First-principles data

r²SCAN run on MnFe2In3 [Cmmm] finished: unit cell volume (Z = 2) = 205.2 Å³
GGA-PBEsol run on TaRh3 [R-3m, #166] finished: unit cell volume (hexagonal axes) = 170.7 Å³, number of atoms in the cell = 12
N12 run on V3W5 [Im-3m, #229] finished: unit cell volume = 234.8 Å³, number of atoms in the cell = 16
r²SCAN run on CaRhP [P213, #198] finished: unit cell volume = 234.6 Å³, number of formula units Z = 4